Computed values

Calculations on the (100) surface of Heusler Ni2MnSb [Fm-3m] (ending in half a plane of MnSb over 2 Ni) with r2SCAN yield a work function Φ of 4.23 eV.